| compound | symmetry | method | result |
|---|---|---|---|
| Sc<sub>2</sub>AgAuSn<sub>2</sub>S<sub>8</sub> | Imm2 | MACE-MPA-0+D3(BJ) (machine-learned potential) | unit cell volume 605.6 Å³; number of atoms in the cell 28 |
| Cd<sub>3</sub>HgZnTe<sub>5</sub> | R3m | PBE | unit cell volume (hexagonal axes) 1050 Å³; number of formula units Z 3 |
| Ca2Pd3Ga | R-3m | MS-B86bl | unit cell volume (hexagonal axes) 343.3 Å³; number of atoms in the cell 18; volume per atom 19.07 Å³ |
| C<sub>10</sub>H<sub>5</sub>F<sub>5</sub>Fe | P2<sub>1</sub>/m | r²SCAN+D3(BJ) | unit cell volume (Z = 2) 442.7 Å³; volume per atom 10.54 Å³ |
| monoclinic KClO3 | P21/m | r2SCAN | unit cell volume 171.1 Å³; number of formula units Z 2 |
| InGa<sub>3</sub>AsPSb<sub>2</sub> | I2<sub>1</sub>2<sub>1</sub>2<sub>1</sub> | PET-OMat-S (machine-learned potential) | unit cell volume 879.4 Å³; number of formula units Z 4; volume per atom 27.48 Å³ |
| BaAs<sub>2</sub>B<sub>2</sub>O<sub>7</sub> | R32 | r²SCAN+D3(BJ)-ATM | unit cell volume (hexagonal axes) 457.7 Å³; number of formula units Z 3; volume per atom 12.71 Å³ |
| Sn<sub>2</sub>Pt<sub>2</sub>S<sub>3</sub>Se<sub>5</sub> | Pm | rev-vdW-DF2 | unit cell volume 268.6 Å³; number of formula units Z 1; volume per atom 22.38 Å³ |